Computed values

Ca$_{3}$O$_{12}$Sn$_{4}$Sr (Pm) | r2SCAN meta-GGA (remark: signs depend on the cell's orientation) | r$_{11}$^el: -0.08 pm/V | r$_{62}$^el: 0.01 pm/V | r$_{51}$^el: 0.05 pm/V | r$_{42}$^el: 0.09 pm/V | r$_{31}$^el: 0.01 pm/V | r$_{53}$^el: 0.01 pm/V
GeO$_{6}$ScTa (P4$_{2}$nm) | r2SCAN meta-GGA (remark: signs depend on the cell's orientation) | r$_{33}$^el: 0.77 pm/V | r$_{13}$^el: 0.26 pm/V | r$_{51}$^el: 0.23 pm/V
BiMg$_{2}$SbSr (P3m1) | r²SCAN and r²SCAN+rVV10 (remark: signs depend on the cell's orientation) | r$_{33}$^el: 0.81 pm/V | r$_{13}$^el: 0.13 pm/V | r$_{22}$^el: 0.21 pm/V | r$_{51}$^el: 0.13 pm/V
wurtz-kesterite copper zinc silicon sulfide | r2SCAN meta-GGA (remark: signs depend on the cell's orientation) | r$_{11}$^el: 0.59 pm/V | r$_{23}$^el: 1.14 pm/V | r$_{42}$^el: 1.14 pm/V | r$_{13}$^el: -0.80 pm/V | r$_{51}$^el: -0.83 pm/V | r$_{21}$^el: 0.01 pm/V
B$_{2}$BaO$_{7}$Sc$_{2}$ (R32) | r2SCAN meta-GGA (remark: signs depend on the cell's orientation) | r$_{11}$^el: -1.57 pm/V | r$_{41}$^el: 0.00 pm/V
Dy$_{3}$O$_{7}$Ta (C222$_{1}$) | r2SCAN meta-GGA (remark: signs depend on the cell's orientation) | r$_{41}$^el: 0.04 pm/V | r$_{63}$^el: 0.04 pm/V | r$_{52}$^el: 0.04 pm/V
GeS$_{4}$Tl$_{4}$ (Cc) | r²SCAN and r²SCAN+rVV10 (remark: signs depend on the cell's orientation) | r$_{11}$^el: -1.68 pm/V | r$_{42}$^el: -0.45 pm/V | r$_{31}$^el: -0.32 pm/V | r$_{51}$^el: 0.27 pm/V | r$_{33}$^el: 0.71 pm/V | r$_{13}$^el: 0.23 pm/V
AgO$_{6}$TaW (R3) | r2SCAN meta-GGA (remark: signs depend on the cell's orientation) | r$_{33}$^el: 2.21 pm/V | r$_{51}$^el: 1.74 pm/V | r$_{13}$^el: 1.61 pm/V | r$_{22}$^el: 0.93 pm/V | r$_{11}$^el: 1.09 pm/V | r$_{41}$^el: 0.00 pm/V